Computed values

Q: What does r²SCAN give for Sc2GaAl3 in Pmm2?
A: The absorption of a small sphere in water (400 to 700 nm) is 13 μm²/μm³ and the absorption of a small sphere in water (700 to 1350 nm) is 4.8 μm²/μm³.